Calculated properties

Calculations on the (010) surface of RbSnCl3 (space group Amm2) (11.4 Å film) with HISS (remark: doubtful: the cells may differ in a second way, such as a distortion that only some of them made, so their differences needn't come from the stated change) yield an E_vac − E_CBM of 2.70 eV.